{"formula": "tetragonal CeCmO₄", "sg": "P4/nmm", "xc": "DFT (r2SCAN)", "cell volume (12 atoms) [Å³]": 159.7}
{"formula": "monoclinic Si₂CN₄", "sg": "P2₁", "xc": "r²SCAN+rVV10", "volume of the conventional unit cell [Å³]": 177.9, "number of formula units Z": 2}
{"formula": "orthorhombic Zn₂BaO₃", "sg": "Immm", "xc": "hybrid DFT (HSE06)", "cell volume V (12 atoms) [Å³]": 160.4}
{"formula": "hexagonal Ti₈C₃N", "sg": "P6₃mc", "xc": "DFT (r2SCAN)", "cell volume V [Å³]": 311.0, "number of formula units Z": 2, "volume per atom [Å³]": 12.96}
{"formula": "tetragonal Zr₂Pd", "sg": "I4/mcm", "xc": "r²SCAN+SOC", "volume of the conventional unit cell (Z = 4) [Å³]": 241.8}
{"formula": "rhombohedral Ru₃VNbSi₂", "sg": "R3m", "xc": "PET-OMAD-S (machine-learned potential)", "unit cell volume (hexagonal axes) [Å³]": 300.4, "number of atoms in the cell": 21, "volume per atom [Å³]": 14.31}
{"formula": "tetragonal Cu₂CaO₂", "sg": "I4₁/amd", "xc": "PET-MAD-S 1.6+D3(BJ) (machine-learned potential)", "cell volume V (20 atoms) [Å³]": 256.2}
{"formula": "LaBiIn2O6", "sg": "Pmn21", "xc": "DFT (PBEsol)", "volume of the conventional unit cell [Å³]": 276.0, "number of atoms in the cell": 20, "volume per atom [Å³]": 13.80}
{"formula": "monoclinic MnSr₂TeO₆", "sg": "C2/m", "xc": "r²SCAN+U", "unit cell volume (20 atoms) [Å³]": 260.6, "volume per atom [Å³]": 13.03}
{"formula": "monoclinic AlGa₂BiN₄", "sg": "C2", "xc": "MACE-MPA-0 (machine-learned potential)", "unit cell volume (Z = 2) [Å³]": 213.3, "volume per atom [Å³]": 13.33}
{"formula": "rhombohedral Ca₄GeTe₅", "sg": "R-3m", "xc": "r²SCANh", "unit cell volume (hexagonal axes, 30 atoms) [Å³]": 942.6}
{"formula": "rhombohedral ZnNi₃Mg₂", "sg": "R-3m", "xc": "DFT (r2SCAN)", "cell volume V (hexagonal axes) [Å³]": 242.1, "number of atoms in the cell": 18, "volume per atom [Å³]": 13.45}
{"formula": "zinc-blende SnC", "sg": "F-43m", "xc": "DFT-LDA", "cell volume (8 atoms) [Å³]": 121.9}
{"formula": "rhombohedral Tm₄CaC₂O₃", "sg": "R-3m", "xc": "DFT (r2SCAN)", "volume of the unit cell (hexagonal axes, 30 atoms) [Å³]": 427.8}
{"formula": "rhombohedral La₇B", "sg": "R-3m", "xc": "DFT (r2SCAN)", "cell volume V (hexagonal axes) [Å³]": 863.3, "number of formula units Z": 3}
{"formula": "hexagonal diamond Si", "sg": "P6₃/mmc", "xc": "DFT-LDA", "volume of the unit cell (4 atoms) [Å³]": 79.69}